DFT results

IrCuAl₂ (P4/mmm) / PET-OMAD-S (machine-learned potential) / heat of formation: -0.57 eV per atom
CrVO4-type indium orthovanadate / r²SCAN+rVV10 / mass density: 4.77 g/cm3 / energy relative to competing phases: -57 meV/atom / energy of cohesion: 5.48 eV per atom [expt.: InVO4 (phase not stated): density 4.61 g/cm³ (crystalline phase)]
TiNbMoRu (F-43m) / r²SCAN / electron-phonon resistivity at 300 K: 17.2 μΩ cm
AlP with 45% GaP, doped with 10^20.3 cm⁻³ Be, grown at 950 °C with anion share 0.6 and 10^−1 bar of hydrogen, annealed at 475 °C / VASP (PBEsol with hybrid band edges) / log10 of the free hole concentration p in cm⁻³: 18.22 / log₁₀ of the concentration of compensating charges in cm⁻³: 19.83 / supersaturation Δμ: 0.0798 eV
indium(II) selenide (C2/m) / r²SCAN+rVV10 / mean effective mass m* of the heavier charge carrier: 0.78 m_e
GaBP₂ (P-4m2) / LDA / average volume per atom: 15.2 Å³/atom
defect stannite zinc selenogallate / r²SCAN / heat of formation: -0.76 eV per atom
ordered Sr₀.₅Ca₀.₅PdP (P-6m2) / r²SCAN, for the best-conducting or the mean polarisation / photon energy at which the interband ε2 reaches 1 for the best-conducting or the mean polarization: 0.64 eV / Epl of the lowest plasmon mode (best-conducting or average polarization): 3.63 eV
Cs2Sr2(CO3)3 (I213) / r²SCAN / average volume per atom: 15.9 Å³/atom
CsBiO₂ (C2/c) / r²SCANh / calculated minimum direct band gap: 3.39 eV / mass density: 6.37 g/cm3
KSrTiNbO₆ (R3m) / r²SCAN / net magnetization: 0.00 μ_B/atom
Heusler LiPd₂Ge / r²SCAN / heat of formation: -0.58 eV per atom
nickelous oxide (Fm-3m) / r²SCAN+U / saturation magnetization: 0.00 T / lowest energy among non-FM spin configurations, referenced to FM: -110 meV per magnetic atom
Heusler ScNi₂Sn (Fm-3m) / PET-OMAD, quasi-harmonic to first order (on a structure that the potential relaxed and DFT didn't) / average linear thermal expansion coefficient at 300 K (machine-learning potential): 15.1 ppm/K / average coefficient of linear thermal expansion between 300 and 1000 K from a machine-learned interatomic potential: 15.6 ppm/K / thermodynamic Grüneisen parameter at 300 K computed with a machine-learned interatomic potential: 2.24 / αa(300 K) from a machine-learned interatomic potential: 15.1 ppm/K / linear thermal expansivity parallel to b at T = 300 K (machine-learned force field): 15.1 ppm/K / thermal expansion coefficient along the c axis at 300 K from a machine-learned potential: 15.1 ppm/K
hafnium tritelluride (P2₁/m) / r²SCAN+rVV10 / mass density: 8.00 g/cm3 / energy relative to competing phases: 13 meV/atom / energy of cohesion: 4.28 eV per atom / total density of states (TDOS) at EF: 0.30 per eV per atom
DyGa2 (P6/mmm) / r²SCAN, Reuss's bound at 300 K / bulk modulus (Reuss bound) at 300 K calculated with r²SCAN: 77.5 GPa